Calculated properties

H2INaS [Pmma, no. 51] by r2SCAN+rVV10 -> average Bader volume per Na atom 10.0 Å³, average Bader volume per H atom 6.8 Å³, average Bader volume per S atom 34.6 Å³, average Bader volume per I atom 56.4 Å³
CoGeZr4 [P4/mcc, no. 124] by r²SCAN -> average Bader volume per Zr atom 18.4 Å³, average Bader volume per Co atom 19.6 Å³, average Bader volume per Ge atom 22.7 Å³
Ga2MoRu3 [P4/mmm, no. 123] by r²SCAN -> average Bader volume per Mo atom 13.1 Å³, average Bader volume per Ru atom 16.1 Å³, average Bader volume per Ga atom 10.9 Å³
In2Ir2RhSnY3 [Amm2, no. 38] by r²SCAN -> average Bader volume per Y atom 15.1 Å³, average Bader volume per Rh atom 22.4 Å³, average Bader volume per Ir atom 28.7 Å³, average Bader volume per In atom 21.4 Å³, average Bader volume per Sn atom 22.1 Å³
ordered Cd0.5Zn0.5O [I-42d, no. 122] by r²SCAN -> average Bader volume per Cd atom 16.8 Å³, average Bader volume per Zn atom 10.8 Å³, average Bader volume per O atom 13.8 Å³
As2Ir2K [I4/mmm, no. 139] by r²SCAN -> average Bader volume per K atom 20.5 Å³, average Bader volume per Ir atom 20.6 Å³, average Bader volume per As atom 23.2 Å³
La2Mg4NiRh [Amm2, no. 38] by r²SCAN -> average Bader volume per La atom 26.6 Å³, average Bader volume per Mg atom 12.3 Å³, average Bader volume per Ni atom 36.9 Å³, average Bader volume per Rh atom 41.9 Å³
HfSn2Ta2Zr [I4mm, no. 107] by r²SCAN -> average Bader volume per Hf atom 16.9 Å³, average Bader volume per Zr atom 16.5 Å³, average Bader volume per Ta atom 18.8 Å³, average Bader volume per Sn atom 27.4 Å³
FePuRbSe3 [P21/m, no. 11] by r2SCAN+rVV10 -> average Bader volume per Rb atom 28.0 Å³, average Bader volume per Fe atom 13.7 Å³, average Bader volume per Pu atom 21.2 Å³, average Bader volume per Se atom 36.6 Å³
Ce2S4Sr [I-42d, no. 122] by r²SCAN -> average Bader volume per Sr atom 17.6 Å³, average Bader volume per Ce atom 20.0 Å³, average Bader volume per S atom 27.5 Å³
Cs2CeFe2O6 [R-3m] by r2SCAN+U -> average Bader volume per Cs atom 33.0 Å³, average Bader volume per Ce atom 15.9 Å³, average Bader volume per Fe atom 13.1 Å³, average Bader volume per O atom 17.7 Å³
NiInPaS3 [Cmcm] by r²SCAN -> average Bader volume per Ni atom 12.8 Å³, average Bader volume per In atom 27.8 Å³, average Bader volume per Pa atom 18.7 Å³, average Bader volume per S atom 25.7 Å³
HfIr4Mg3 [P4/mmm, no. 123] by r²SCAN -> average Bader volume per Mg atom 4.8 Å³, average Bader volume per Hf atom 11.6 Å³, average Bader volume per Ir atom 24.2 Å³
BaGePt [P213, no. 198] by r²SCAN -> average Bader volume per Ba atom 27.4 Å³, average Bader volume per Pt atom 29.2 Å³, average Bader volume per Ge atom 21.7 Å³
RhTa2Ti3 [Cmmm, no. 65] by r²SCAN -> average Bader volume per Ti atom 10.8 Å³, average Bader volume per Ta atom 22.0 Å³, average Bader volume per Rh atom 21.7 Å³
Ba6Y2Ti4O17 [P63/mmc] by r²SCAN -> average Bader volume per Ba atom 23.7 Å³, average Bader volume per Y atom 12.0 Å³, average Bader volume per Ti atom 7.5 Å³, average Bader volume per O atom 15.1 Å³
K [Fm-3m, no. 225] by r²SCAN -> average Bader volume per K atom 67.4 Å³
B3Ba5CNO9 [C2221, no. 20] by r²SCAN -> average Bader volume per Ba atom 24.3 Å³, average Bader volume per B atom 1.7 Å³, average Bader volume per C atom 15.5 Å³, average Bader volume per O atom 16.5 Å³, average Bader volume per N atom 18.6 Å³
C3Cr2Nb2 [C2/m, no. 12] by r²SCAN -> average Bader volume per Nb atom 12.9 Å³, average Bader volume per Cr atom 9.9 Å³, average Bader volume per C atom 10.8 Å³
Ag2Au [Immm] by r²SCAN -> average Bader volume per Ag atom 16.3 Å³, average Bader volume per Au atom 19.4 Å³
FeO3Tl [Pnma, no. 62] by r2SCAN+U -> average Bader volume per Tl atom 14.9 Å³, average Bader volume per Fe atom 7.5 Å³, average Bader volume per O atom 11.6 Å³
Au4Ca2Sr [Immm, no. 71] by r²SCAN -> average Bader volume per Sr atom 19.4 Å³, average Bader volume per Ca atom 14.4 Å³, average Bader volume per Au atom 32.6 Å³
Al2Ga2Sr [I4/mmm, no. 139] by r²SCAN -> average Bader volume per Sr atom 19.1 Å³, average Bader volume per Ga atom 28.6 Å³, average Bader volume per Al atom 14.1 Å³
CoFeGa2Rh4 [P4/mmm, no. 123] by r²SCAN -> average Bader volume per Fe atom 9.8 Å³, average Bader volume per Co atom 10.4 Å³, average Bader volume per Rh atom 16.0 Å³, average Bader volume per Ga atom 10.8 Å³